Computed values

Within r²SCAN+U, tetragonal TlInNpCl$_{6}$ (P4$_{2}$nm, #102) is found to have an average QTAIM charge of Tl of 0.80 e, an average QTAIM charge of In of 0.86 e, an average QTAIM charge of Np of 2.36 e and an average QTAIM charge of Cl of -0.67 e.
tetragonal La$_{2}$PdPt$_{4}$Sn$_{3}$ (P$\bar{4}$m2, #115) was studied in r²SCAN, where its formation enthalpy equals -0.90 eV atom⁻¹.
Within HSE06 + SOC, electron carriers in monoclinic Ge$_{3}$AsP$_{2}$ (C2/m, #12) is found to have a thermopower at 900 K for a doping level of 1e+18 cm⁻³ of -684 μV K⁻¹, a thermopower at 900 K for a doping level of 1e+19 cm⁻³ of -516 μV K⁻¹ and a thermopower at 900 K for a doping level of 1e+20 cm⁻³ of -325 μV K⁻¹.
orthorhombic Li$_{2}$Si$_{2}$O$_{5}$ (Ccc2, #37) was studied in r²SCAN (remark: without LO-TO splitting), where its highest-frequency Γ mode without LO–TO splitting equals 1176 cm^-1.
Within r²SCAN+rVV10, monoclinic K$_{2}$HfSe$_{3}$ (C2/m, #12) is found to have a formation enthalpy of -1.57 eV atom⁻¹.
Within r²SCAN+rVV10 with HSE06 band edges, the antifluorite dirhodium phosphide (100)/zinc-blende zinc telluride (100) contact (remark: this method failed a lab check: a barrier's change between two metals on one substrate) is found to have a φ$_{Bn}$ of 1.83 eV and a φ$_{Bp}$ of 0.20 eV.
Within r²SCAN, orthorhombic La$_{2}$Zn$_{5}$In$_{3}$ (Ibam, #72) is found to have a spectral reflectance R(λ) at 450 nm of 55 %, a spectral reflectance R(λ) at 550 nm of 54 %, a spectral reflectance R(λ) at 633 nm of 58 % and a spectral reflectance R(λ) at 650 nm of 58 %.
cubic ZrV$_{3}$C$_{4}$ (Pm$\bar{3}$m, #221) was studied in WC, where its K$_{0}$ equals 281 GPa.
Within r²SCAN, orthorhombic Ni$_{2}$InP (Pmmn, #59) is found to have an average QTAIM charge of Ni of -0.06 e, an average QTAIM charge of In of 0.48 e and an average QTAIM charge of P of -0.37 e.
cubic Fe$_{7}$Co$_{8}$In (Pm$\bar{3}$m, #221) was studied in r²SCAN, where its formation enthalpy equals -0.15 eV atom⁻¹.
Within r²SCAN, orthorhombic V$_{20}$Si$_{4}$C$_{7}$P (Cmm2, #35) is found to have a K$_{0}$ of 246 GPa.
Within r²SCAN, tetragonal Ni$_{6}$AlGe (P4/mmm, #123) is found to have an unscreened intraband plasma energy of 2.81 eV, a minimum principal-axis bare plasma energy ħω_p,min of 2.72 eV, a position of the lowest plasmon resonance of 19.08 eV, a plasmonic figure of merit −ε′/ε″ at 633 nm of 0.48, a solar absorptance α$_{s}$ (opaque) of 33 % and a T$_{vis}$ of a 10 nm film of 18 %.
Within SCAN, alpha-Na$_{3}$PS$_{4}$ is found to have a formation enthalpy of -1.07 eV atom⁻¹.
NaAg2ScCl6 (R-3) (+2% uniaxial strain along [1-100]) was studied in r²SCAN, where its average volume per atom equals 24.1 Å³/atom.
Within r²SCAN, tetragonal Ca$_{2}$Ag$_{3}$AuGa$_{4}$ (P$\bar{4}$m2, #115) is found to have a resistivity–mean free path product along the worst axis of 23.5 ×10⁻¹⁶ Ω m².
Electron carriers in triclinic Mg$_{3}$Si$_{4}$O$_{10}$(OH)$_{2}$ (P$\bar{1}$, #2) was studied in HSE06 + SOC, where its thermopower at 600 K for a doping level of 1e+18 cm⁻³ equals -490 μV K⁻¹, its thermopower at 600 K for a doping level of 1e+19 cm⁻³ equals -295 μV K⁻¹ and its thermopower at 600 K for a doping level of 1e+20 cm⁻³ equals -122 μV K⁻¹.